Calculated properties

According to r²SCAN+rVV10, RbSrTmBr6 (space group P-31c, #163) has a mh* (ab plane) of 18 m_e and a c-axis hole effective mass of 2.2 m_e.
At the r²SCAN+rVV10 level, NaTl5I6 (space group C2/m, #12) shows an effective hole mass along a direction tilted 8° from the c axis of 0.52 m_e, a hole effective mass along the b axis of 0.85 m_e and an effective hole mass along a direction tilted 8° from the normal to the b–c plane of 1.2 m_e.
At the r²SCAN+rVV10 level, Ba2GaSe4 (space group P2_1/c, #14) shows a c-axis hole effective mass of 0.80 m_e and a hole effective mass along the b axis of 1.7 m_e.
At the DFT (r2SCAN) level, FrP2IO8 (space group C2/m) shows a hole effective mass along the b axis of 1.4 m_e, a hole effective mass at 8° from the a axis of 3.0 m_e and a mh* (8° from c*) of 8.8 m_e.
At the r²SCAN+rVV10 level, Lu2CBr2 (space group P-3m1, #164) shows a mh* (ab plane) of 1.1 m_e and a c-axis hole effective mass of 18 m_e.
According to DFT (r2SCAN), LiMgInO3 (space group Imm2, #44) has a hole effective mass along the b axis of 1.2 m_e, a hole effective mass along the a axis of 1.9 m_e and a c-axis hole effective mass of 4.2 m_e.
According to DFT (r2SCAN), CaGaAlS4 (space group Cmcm, #63) has a hole effective mass along the a axis of 0.57 m_e, a c-axis hole effective mass of 3.0 m_e and a hole effective mass along the b axis of 18 m_e.
According to r²SCAN+rVV10, CsCuCdCl6 (space group P312) has a mh* (ab plane) of 7.1 m_e.
According to r²SCAN+U, YMnW2O8 (space group P-1, #2) has a hole effective mass at 13° from the normal to the ac plane of 5.8 m_e, an effective hole mass along a direction tilted 14° from the normal to the b–c plane of 8.3 m_e and an effective hole mass along a direction tilted 3° from the c axis of 35 m_e.
At the r²SCAN+U level, Pb2NiPuO8 (space group Cmmm, #65) shows a hole effective mass along the b axis of 3.7 m_e, a hole effective mass along the a axis of 4.0 m_e and a c-axis hole effective mass of 4.4 m_e.
According to r²SCAN+rVV10, C11H15NO2 (space group P2_1, #4) has a hole effective mass at 3° from the a axis of 6.7 m_e and a hole effective mass along the b axis of 23 m_e.
At the r²SCAN+rVV10 level, K3Sc2CrSe6 (space group C2/m) shows a hole effective mass along the a axis of 0.52 m_e, a hole effective mass along the b axis of 0.54 m_e and an out-of-plane hole effective mass (⊥ ab) of 4.0 m_e.
At the r²SCAN+rVV10 level, Sb4O2S3 (space group P-1, #2) shows a hole mass along an axis tilted 27° from [110] of 0.62 m_e, a hole mass along an axis tilted 15° from [1−1−1] of 1.5 m_e and a hole effective mass at 26° from the a axis of 1.7 m_e.
According to r²SCAN+rVV10, Sr3AsN (space group Imma, #74) has a c-axis hole effective mass of 0.63 m_e, a hole effective mass along the a axis of 0.68 m_e and a hole effective mass along the b axis of 1.4 m_e.
At the r²SCAN+rVV10 level, Sr3Pb3SnS8 (space group R-3m, #166) shows a mh* (ab plane) of 0.74 m_e and a c-axis hole effective mass of 0.40 m_e.
At the r²SCAN+rVV10 level, PuBrCl3 (space group Cmcm, #63) shows a hole effective mass along the b axis of 1.4 m_e, a hole effective mass along the a axis of 13 m_e and a c-axis hole effective mass of 20 m_e.
According to r²SCAN+U, Sr2CoPdO6 (space group P-1, #2) has a hole effective mass at 7° from the a axis of 4.4 m_e, a hole effective mass at 10° from the normal to the ac plane of 11 m_e and an out-of-plane hole effective mass (⊥ ab) of 26 m_e.
At the DFT (r2SCAN) level, Cs2Gd4Cu4S9 (space group C2/m, #12) shows a hole effective mass at 4° from the a axis of 1.3 m_e, a hole effective mass along the b axis of 1.4 m_e and a mh* (4° from c*) of 2.9 m_e.
According to r²SCAN+U, CoW(PO4)2 (space group P2_1/m, #11) has a hole effective mass along the a axis of 3.3 m_e and a hole effective mass along the b axis of 12 m_e.
According to r²SCAN+rVV10, CsBiSeS (space group R3m, #160) has a mh* (ab plane) of 1.3 m_e and a c-axis hole effective mass of 4.9 m_e.
At the DFT (r2SCAN) level, CdSeO3 (space group Pnma, #62) shows a hole effective mass along the b axis of 2.3 m_e, a hole effective mass along the a axis of 3.4 m_e and a c-axis hole effective mass of 4.1 m_e.
According to DFT (r2SCAN), AgPd2F6 (space group P4_2/mnm, #136) has a mh* (ab plane) of 3.1 m_e.
At the DFT (r2SCAN) level, SrRuO3 (space group P6_3mc, #186) shows a mh* (ab plane) of 4.2 m_e and a c-axis hole effective mass of 1.2 m_e.
At the DFT (r2SCAN) level, Sm2O2Te (space group I4/mmm, #139) shows a mh* (ab plane) of 0.35 m_e and a c-axis hole effective mass of 3.4 m_e.
According to r²SCAN+rVV10, MnAl2Te4 (space group I-42m, #121) has a mh* (ab plane) of 0.96 m_e and a c-axis hole effective mass of 1.1 m_e.
According to DFT (r2SCAN), Y3Ga5SnO14 (space group P321, #150) has a mh* (ab plane) of 7.3 m_e and a c-axis hole effective mass of 6.1 m_e.
At the DFT (r2SCAN) level, CsNaHfF6 (space group P-31c, #163) shows a mh* (ab plane) of 8.6 m_e and a c-axis hole effective mass of 5.0 m_e.
At the DFT (r2SCAN) level, Er2OS2 (space group P2_1/c, #14) shows an effective hole mass along a direction tilted 13° from the c axis of 0.52 m_e, an effective hole mass along a direction tilted 13° from the normal to the b–c plane of 2.3 m_e and a hole effective mass along the b axis of 2.7 m_e.
According to DFT (r2SCAN), MgPt(BO3)2 (space group R-3, #148) has a mh* (ab plane) of 2.8 m_e and a c-axis hole effective mass of 1.6 m_e.
According to DFT (r2SCAN), Ag2ZnZr2F14 (space group C2/m, #12) has a hole effective mass along the b axis of 1.8 m_e, a hole mass along an axis tilted 19° from [10−1] of 14 m_e and a hole mass along an axis tilted 19° from [101] of 34 m_e.
At the r²SCAN+U level, Sr6YMn(BO3)6 (space group P-1) shows an effective hole mass along a direction tilted 9° from the c axis of 7.3 m_e and an effective hole mass along a direction tilted 17° from the normal to the b–c plane of 26 m_e.
At the DFT (r2SCAN) level, Ba4CuRe2O12 (space group C2/m, #12) shows a hole effective mass at 2° from the a axis of 5.0 m_e and a hole effective mass along the b axis of 16 m_e.